{"compound": "CoCN2", "space_group": "P63/mmc", "method": "LDA", "unit cell volume (Z = 2) [Å³]": 66.23}
{"compound": "CaLa2TiP4 (calcium lanthanum titanium phosphide)", "space_group": "P2/m", "method": "MACE-MPA-0 (machine-learned potential)", "unit cell volume [Å³]": 185.1, "number of atoms in the cell": 8, "volume per atom [Å³]": 23.13}
{"compound": "HfZrSiGeO8", "space_group": "I-4m2", "method": "r2SCAN+D3(BJ)-ATM", "unit cell volume [Å³]": 269.6, "number of formula units Z": 2}
{"compound": "BaPbTi2O6 (barium lead titanium oxide)", "space_group": "Fm-3m", "method": "BLYP", "unit cell volume (Z = 4) [Å³]": 530.5}
{"compound": "intermetallic Mg2Ag2Zn3", "space_group": "C2/m", "method": "r²SCAN", "unit cell volume [Å³]": 242.5, "number of atoms in the cell": 14}
{"compound": "CsPb2GaF8 (cesium lead gallium fluoride)", "space_group": "P-1", "method": "r²SCAN", "unit cell volume [Å³]": 203.0, "number of atoms in the cell": 12}
{"compound": "RhAs3 (rhodium arsenide)", "space_group": "Im-3", "method": "rev-vdW-DF2", "unit cell volume [Å³]": 621.1, "number of formula units Z": 8}
{"compound": "intermetallic Hf2TcOs", "space_group": "Fm-3m", "method": "r²SCAN", "unit cell volume [Å³]": 273.1, "number of formula units Z": 4}